Ba3MgRe2O9 (P-3m1) was studied in DFT (r2SCAN), where its E_above_hull equals 10 meV atom⁻¹, its cohesive energy of the solid equals 5.81 eV per atom, its ρ equals 8.00 g/cc and its energy of formation including the spin-orbit interaction equals -2.577 eV per atom. Within r2SCAN+U, CuCeNa2F8 (No. 2) is found to have an E_above_hull of 39 meV atom⁻¹ and a ρ of 4.16 g/cc. niobium(IV) oxychloride (NbOCl2) (No. 12) was studied in r2SCAN+rVV10, where its E_above_hull equals 0.0 meV atom⁻¹, its cohesive energy of the solid equals 5.19 eV per atom and its ρ equals 3.73 g/cc. Within r2SCAN+rVV10, HoBr2Cl (No. 12) (remark: 4f levels left out) is found to have an E_above_hull of 7 meV atom⁻¹ and a ρ of 4.56 g/cc. Within DFT (r2SCAN), Sn2FeLa6S14 (No. 143) is found to have an E_above_hull of 1 meV atom⁻¹, a cohesive energy of the solid of 5.15 eV per atom, a ρ of 4.67 g/cc and an energy of formation including the spin-orbit interaction of -1.834 eV per atom. In experiments on La3Fe0.5SnS7 (alloy, hexagonal, P63), the density is 4.752 g/cm³ (calculated from lattice parameters). Within r2SCAN+rVV10, C2H8NO3P (No. 19) is found to have an E_above_hull of 70 meV atom⁻¹, a cohesive energy of the solid of 4.22 eV per atom and a ρ of 1.64 g/cc. ternary skutterudite Ge3Ir2S3 was studied in DFT (r2SCAN), where its E_above_hull equals 0.0 meV atom⁻¹, its cohesive energy of the solid equals 4.93 eV per atom, its ρ equals 8.01 g/cc and its energy of formation including the spin-orbit interaction equals -0.582 eV per atom. Experimentally, IrGe1.5S1.5 (alloy, skutterudite-type) has a density of 8.12 g/cm³ (298 K, X-ray diffraction). Within DFT (r2SCAN), CuHoS2 (No. 62) (remark: 4f levels left out) is found to have an E_above_hull of 0.0 meV atom⁻¹ and a ρ of 5.96 g/cc. CdCaCsI5 (No. 15) was studied in r2SCAN+rVV10, where its E_above_hull equals 49 meV atom⁻¹, its cohesive energy of the solid equals 2.83 eV per atom, its ρ equals 4.19 g/cc and its energy of formation including the spin-orbit interaction equals -1.363 eV per atom. YRbF4 (No. 63) was studied in DFT (r2SCAN), where its E_above_hull equals 71 meV atom⁻¹, its cohesive energy of the solid equals 5.33 eV per atom and its ρ equals 3.41 g/cc. Ir2Ga4In12O15 (No. 34) was studied in DFT (r2SCAN), where its E_above_hull equals 0.0 meV atom⁻¹, its cohesive energy of the solid equals 4.49 eV per atom, its ρ equals 7.54 g/cc and its energy of formation including the spin-orbit interaction equals -1.550 eV per atom. Np2CeSr3N6 (No. 12) was studied in DFT (r2SCAN), where its E_above_hull equals 3 meV atom⁻¹, its cohesive energy of the solid equals 5.29 eV per atom, its ρ equals 7.87 g/cc and its energy of formation including the spin-orbit interaction equals -1.395 eV per atom. Within r2SCAN+rVV10, BiMg2BaSb (No. 156) is found to have an E_above_hull of 2 meV atom⁻¹, a cohesive energy of the solid of 3.11 eV per atom, a ρ of 5.21 g/cc and an energy of formation including the spin-orbit interaction of -0.861 eV per atom. InNi2Hf2Sb (No. 122) was studied in DFT (r2SCAN), where its E_above_hull equals 0.0 meV atom⁻¹, its cohesive energy of the solid equals 5.14 eV per atom, its ρ equals 10.53 g/cc and its energy of formation including the spin-orbit interaction equals -0.642 eV per atom. Within r2SCAN+rVV10, C10H16Cl2Si2 (No. 14) is found to have an E_above_hull of 70 meV atom⁻¹, a cohesive energy of the solid of 4.49 eV per atom and a ρ of 1.33 g/cc. GdAgOSe (P4bm) was studied in DFT (r2SCAN), where its E_above_hull equals 1 meV atom⁻¹, its cohesive energy of the solid equals 5.20 eV per atom and its ρ equals 7.98 g/cc.